Computed values

formula, functional, remark, result
In₀.₁₈₇₅Al₀.₄₃₇₅Ga₀.₃₇₅N/GaN heterostructure grown on GaN(0001), HSE06 + SOC, this method failed a lab check: barrier for holes, valence band offset of In₀.₁₈₇₅Al₀.₄₃₇₅Ga₀.₃₇₅N with respect to GaN -0.061 eV
β-(InₓGa₁₋ₓ)₂O₃ (x = 0.25)/β-Al₁.₂₅In₀.₅Ga₀.₂₅O₃ heterostructure grown on β-Al₀.₂₅In₀.₂₅Ga₁.₅O₃(001), a dielectric-dependent hybrid + SOC, this method failed a lab check: barrier for holes, valence band offset of β-In₀.₅Ga₁.₅O₃ with respect to β-Al₁.₂₅In₀.₅Ga₀.₂₅O₃ 0.254 eV